Computed values

Q: What does PBEsol give for the (112) surface of LaB2C2 (space group P4/mbm)?
A: The WF is 2.25 eV.

Q: What does optB88-vdW give for the (001) surface of Hf2Ta2NbC5 (space group I4/mmm) (11.2 Å film) (remark: doubtful)?
A: The WF is 3.87 eV.

Task: estimate the r2SCAN result for the (001) surface of MnNi5 (space group Cmmm) (ending in 3 Ni over MnNi2).
Answer: WF 4.65 eV

Task: estimate the MS-B86bl result for a (100) film of LaAuInGa2 (about 9 Å thick ({100} on the underlying tetragonal axes), with Sn for the outermost Ga).
Answer: WF 3.92 eV

Task: estimate the r2SCAN result for a (100)-oriented tetragonal CrMnIr2 surface (space group P4/mmm) (outermost layer CrIr, subsurface MnIr).
Answer: WF 4.76 eV

Task: estimate the r2SCAN result for a (101)-oriented tetragonal LaTiNbIr2 surface (space group I-4m2) (outermost layer half a plane of La, subsurface Ti).
Answer: WF 2.88 eV

Task: estimate the r2SCAN result for the (10-11) surface of Co3RhSn3Ge3Te6 (space group R-3) (no spin).
Answer: WF 4.59 eV

Task: estimate the r2SCAN result for a (10-10)-oriented hexagonal BaPd3Cu2 surface (space group P6/mmm) (outermost layer BaPd, subsurface Cu).
Answer: WF 2.84 eV

Q: What does LDA give for a (10-10)-oriented trigonal Ni2CuIn2 surface (space group P-3m1) (thickness t = 7.1 Å)?
A: The WF is 4.64 eV.

Task: estimate the r2SCAN result for a (010)-oriented orthorhombic SrZn2 surface (space group Imma) (outermost layer Zn, subsurface Zn).
Answer: WF 3.96 eV

Q: What does LDA give for a (101)-oriented tetragonal Ru2IrCuAl2 surface (space group P4/mmm) (thickness t = 8.4 Å)?
A: The WF is 4.56 eV.

Q: What does r2SCAN give for a (11-22)-oriented hexagonal SrAgGa surface (space group P-6m2) (outermost layer SrAgGa, subsurface SrAgGa)?
A: The WF is 2.88 eV.

Task: estimate the r2SCAN result for the (0001) surface of Ti3Mn3SiAs2 (space group P-62m) (ending in Mn3As2 over Ti3Si).
Answer: WF 4.15 eV

Task: estimate the HSE06 result for a (0001)-oriented rhombohedral Ti2Mo5 surface (space group R-3m) (thickness t = 6.4 Å).
Answer: WF 3.77 eV

Q: What does r2SCAN give for a (101)-oriented tetragonal LaAl4 surface (space group I4/mmm) (outermost layer La, subsurface Al)?
A: The WF is 2.41 eV.

Task: estimate the r2SCAN result for the (101) surface of ErCo2Si2 (space group I4/mmm) (ending in Co over Si).
Answer: WF 4.84 eV